Simulation summary

With r²SCAN, we obtain for dititanium nitride (space group P6₃/mmc, no. 194) a volume of the unit cell of 75.00 Å³, a number of atoms in the cell of 6 and a volume per atom of 12.50 Å³.

Calculations on trirutile nickel tantalate with GGA-PBEsol yield a volume of the conventional unit cell (Z = 2) of 201.5 Å³.

With MACE-MPA-0 (machine-learned potential), we obtain for CrPt₃ (space group P6₃/mmc, no. 194) a cell volume V of 119.4 Å³, a number of formula units Z of 2 and a volume per atom of 14.92 Å³.

Calculations on MoAlGe (space group P3₁12, no. 151) with r²SCAN yield a cell volume of 134.8 Å³ and a number of atoms in the cell of 9.

Calculations on ordered LaNiSn₀.₅Si₀.₅N (space group P4mm, no. 99) with AM05 yield a conventional cell volume of 130.0 Å³, a number of atoms in the cell of 8 and a volume per atom of 16.25 Å³.

Calculations on YCuGe (space group P6₃/mmc, no. 194) with r²SCAN yield a cell volume of 114.7 Å³ and a number of atoms in the cell of 6.

With GGA-PBEsol, we obtain for CdGa₂SiAs₄ (space group I4̄2m, no. 121) a cell volume V (16 atoms) of 374.1 Å³.

With r²SCAN, we obtain for ZnBeSi4O10 (space group P2) a unit cell volume of 206.7 Å³ and a number of atoms in the cell of 16.